DFT results

Nb2CoNi3 (Cmmm) by PBEsol+DMFT => Sommerfeld parameter γ 21.012 mJ/(mol K²)
SrInCuS3 (Cmcm) by r²SCAN => lowest zone-centre optic mode frequency (negative when imaginary) 41.12 cm^-1, mean coefficient of linear thermal expansion at T = 300 K 18.63 ppm/K, mode-averaged Grüneisen parameter at T = 300 K 1.768, isobaric heat capacity Cp at T = 300 K 145.20 J/(mol K), entropy (298.15 K) 217.98 J/(mol K)
ScMgAu2 (P4/mmm) by r²SCAN => convex hull distance ΔE_hull 30 meV/atom, cohesive energy Ec 3.90 eV atom⁻¹, density of states at the Fermi level 0.45 per eV per atom, band value of the electronic specific heat coefficient 4.24 mJ/(mol K²), calculated density 10.37 g/cm3, formation energy with SOC -0.772 eV atom⁻¹
Ni3In with 1/6 of the In sublattice occupied by Zn by r²SCAN => reaction volume change ΔV/V0 (elements → compound) -11.1 %, ΔHf -0.0542 eV/atom, energy relative to competing phases 0.060 eV/atom
Cu2MgSiTeSe3 (Cm) by r²SCAN => vibrational entropy at 50 K 40.0 J/(mol K), vibrational entropy at 100 K 107.2 J/(mol K), vibrational entropy at 200 K 211.2 J/(mol K), vibrational entropy at 298 K 283.2 J/(mol K), vibrational entropy at 600 K 416.8 J/(mol K), vibrational entropy at 1000 K 517.6 J/(mol K)
Ni3Cu4 (R3m) by PBEsol+DMFT => Sommerfeld parameter γ 34.342 mJ/(mol K²)
(CH6N3)(BF4) (R3m) by r2SCAN+rVV10 => molar heat capacity at constant volume at 50 K 48 J/(mol K), molar heat capacity at constant volume at 100 K 86 J/(mol K), molar heat capacity at constant volume at 200 K 138 J/(mol K), molar heat capacity at constant volume at 298 K 180 J/(mol K), molar heat capacity at constant volume at 600 K 255 J/(mol K), molar heat capacity at constant volume at 1000 K 300 J/(mol K)
Ba2Al2Sn5 (P4/mmm) by r²SCAN => convex hull distance ΔE_hull 133 meV/atom, cohesive energy Ec 3.39 eV atom⁻¹, density of states at the Fermi level 0.45 per eV per atom, band value of the electronic specific heat coefficient 9.63 mJ/(mol K²), calculated density 5.88 g/cm3, formation energy with SOC -0.331 eV atom⁻¹
stannite Cu2HgSiTe4 (I-42m) by GGA-PBEsol => mean coefficient of linear thermal expansion at T = 300 K 7.843 ppm/K, mode-averaged Grüneisen parameter at T = 300 K 0.924, isobaric heat capacity Cp at T = 300 K 191.36 J/(mol K), entropy (298.15 K) 333.52 J/(mol K)
Cu2ZnO4 (P3m1) by r²SCAN => convex hull distance ΔE_hull 57 meV/atom, cohesive energy Ec 3.82 eV atom⁻¹, density of states at the Fermi level 0.35 per eV per atom, band value of the electronic specific heat coefficient 5.81 mJ/(mol K²), calculated density 6.01 g/cm3
CdMn7O12 (Im-3) by r2SCAN+U, harmonic => r2SCAN+U top-to-bottom frequency ratio of the first phonon gap (1 if gapless) 1, zero-point energy (r2SCAN+U) 61.8 meV/atom, vibrational contribution to the entropy at T = 298 K from r2SCAN with a Hubbard U correction 406 J/(mol K)
ScNiRhAu (Pmmm) by r²SCAN => convex hull distance ΔE_hull 23 meV/atom, cohesive energy Ec 4.99 eV atom⁻¹, density of states at the Fermi level 0.75 per eV per atom, band value of the electronic specific heat coefficient 7.08 mJ/(mol K²), calculated density 11.24 g/cm3, formation energy with SOC -0.624 eV atom⁻¹
Ba2Mg2Zn (C2/c) by r²SCAN => convex hull distance ΔE_hull 49 meV/atom, cohesive energy Ec 1.88 eV atom⁻¹, density of states at the Fermi level 0.77 per eV per atom, band value of the electronic specific heat coefficient 9.10 mJ/(mol K²), calculated density 3.69 g/cm3
MoIr (P4/mmm), on the lattice of VIr by PBEsol+DMFT => Sommerfeld parameter γ 2.212 mJ/(mol K²)
LaPtCuSn2 (P4/nmm) by r²SCAN => convex hull distance ΔE_hull 1 meV/atom, cohesive energy Ec 4.77 eV atom⁻¹, density of states at the Fermi level 0.39 per eV per atom, band value of the electronic specific heat coefficient 4.60 mJ/(mol K²), calculated density 9.51 g/cm3, formation energy with SOC -0.758 eV atom⁻¹
Hf2Pt9Ga (P4/mmm) by r²SCAN => convex hull distance ΔE_hull 0.0 meV/atom, cohesive energy Ec 6.50 eV atom⁻¹, density of states at the Fermi level 0.34 per eV per atom, band value of the electronic specific heat coefficient 9.7 mJ/(mol K²), calculated density 19.22 g/cm3, formation energy with SOC -0.909 eV atom⁻¹
TiCuGe2 (P4/nmm) by r²SCAN => convex hull distance ΔE_hull 21 meV/atom, cohesive energy Ec 4.43 eV atom⁻¹, density of states at the Fermi level 0.50 per eV per atom, band value of the electronic specific heat coefficient 4.72 mJ/(mol K²), calculated density 7.17 g/cm3
ThPdIn (P-62m) by r²SCAN => molar heat capacity at constant volume at 50 K 39.0 J/(mol K), molar heat capacity at constant volume at 100 K 61.8 J/(mol K), molar heat capacity at constant volume at 200 K 71.1 J/(mol K), molar heat capacity at constant volume at 298 K 73.2 J/(mol K), molar heat capacity at constant volume at 600 K 74.4 J/(mol K), molar heat capacity at constant volume at 1000 K 74.7 J/(mol K)
Cs2Sn2O3 (Pnma) by r2SCAN+rVV10 => molar heat capacity at constant volume at 50 K 68.6 J/(mol K), molar heat capacity at constant volume at 100 K 103.6 J/(mol K), molar heat capacity at constant volume at 200 K 137.2 J/(mol K), molar heat capacity at constant volume at 298 K 153.3 J/(mol K), molar heat capacity at constant volume at 600 K 168.0 J/(mol K), molar heat capacity at constant volume at 1000 K 172.2 J/(mol K)
FeNi2Te4 (C2/m), pressure: 10 GPa by PBEsol+DMFT => Sommerfeld parameter γ 17.500 mJ/(mol K²)
Y2Pt5Ga (I4mm) by r²SCAN => convex hull distance ΔE_hull 106 meV/atom, cohesive energy Ec 5.95 eV atom⁻¹, density of states at the Fermi level 0.28 per eV per atom, band value of the electronic specific heat coefficient 5.36 mJ/(mol K²), calculated density 14.19 g/cm3, formation energy with SOC -0.977 eV atom⁻¹
Ce3Ni2Si8 (Cmmm) by r²SCAN => convex hull distance ΔE_hull 55 meV/atom, cohesive energy Ec 5.13 eV atom⁻¹, density of states at the Fermi level 0.51 per eV per atom, band value of the electronic specific heat coefficient 15.7 mJ/(mol K²), calculated density 5.58 g/cm3
Ba2Zn2Ga2Cr7Sn2O22 (P-3m1) by r2SCAN+U => molar heat capacity at constant volume at 50 K 81 J/(mol K), molar heat capacity at constant volume at 100 K 248 J/(mol K), molar heat capacity at constant volume at 200 K 529 J/(mol K), molar heat capacity at constant volume at 298 K 688 J/(mol K), molar heat capacity at constant volume at 600 K 851 J/(mol K), molar heat capacity at constant volume at 1000 K 895 J/(mol K)
Nb4Al2C (Fd-3m) by r²SCAN => convex hull distance ΔE_hull 67 meV/atom, cohesive energy Ec 6.22 eV atom⁻¹, density of states at the Fermi level 0.29 per eV per atom, band value of the electronic specific heat coefficient 4.76 mJ/(mol K²), calculated density 6.76 g/cm3
Ca2Ga5Ge (Cmcm) by r²SCAN => convex hull distance ΔE_hull 41 meV/atom, cohesive energy Ec 3.24 eV atom⁻¹, density of states at the Fermi level 0.27 per eV per atom, band value of the electronic specific heat coefficient 5.04 mJ/(mol K²), calculated density 5.02 g/cm3
AgTaTe4 (P-1) by r2SCAN+rVV10 => convex hull distance ΔE_hull 40 meV/atom, cohesive energy Ec 3.81 eV atom⁻¹, density of states at the Fermi level 0.20 per eV per atom, band value of the electronic specific heat coefficient 2.82 mJ/(mol K²), calculated density 8.35 g/cm3, formation energy with SOC -0.214 eV atom⁻¹
Cs3InPu2Br9 (C2/m) by r2SCAN+rVV10 => convex hull distance ΔE_hull 95 meV/atom, cohesive energy Ec 3.52 eV atom⁻¹, density of states at the Fermi level 0.45 per eV per atom, band value of the electronic specific heat coefficient 15.8 mJ/(mol K²), calculated density 4.65 g/cm3, formation energy with SOC -1.769 eV atom⁻¹
Zr5Ga2Sn (I4/mcm) by r²SCAN => convex hull distance ΔE_hull 19 meV/atom, cohesive energy Ec 5.27 eV atom⁻¹, density of states at the Fermi level 0.68 per eV per atom, band value of the electronic specific heat coefficient 12.88 mJ/(mol K²), calculated density 6.97 g/cm3, formation energy with SOC -0.594 eV atom⁻¹
Ca2MnRh4As3 (P-4m2) by r²SCAN => convex hull distance ΔE_hull 24 meV/atom, cohesive energy Ec 4.61 eV atom⁻¹, density of states at the Fermi level 0.44 per eV per atom, band value of the electronic specific heat coefficient 10.4 mJ/(mol K²), calculated density 7.28 g/cm3
Ti3MnN (Cmcm) by r²SCAN => convex hull distance ΔE_hull 61 meV/atom, cohesive energy Ec 5.28 eV atom⁻¹, density of states at the Fermi level 0.59 per eV per atom, band value of the electronic specific heat coefficient 6.95 mJ/(mol K²), calculated density 5.16 g/cm3
Zr4BTe4 (C2/m) by r²SCAN => convex hull distance ΔE_hull 9 meV/atom, cohesive energy Ec 5.28 eV atom⁻¹, density of states at the Fermi level 0.28 per eV per atom, band value of the electronic specific heat coefficient 6.03 mJ/(mol K²), calculated density 6.62 g/cm3, formation energy with SOC -1.045 eV atom⁻¹
Zr5Pb3Si (P6_3/mcm) by r²SCAN => vibrational entropy at 50 K 40.5 J/(mol K), vibrational entropy at 100 K 123.3 J/(mol K), vibrational entropy at 200 K 248.4 J/(mol K), vibrational entropy at 298 K 331.2 J/(mol K), vibrational entropy at 600 K 483.3 J/(mol K), vibrational entropy at 1000 K 596.7 J/(mol K)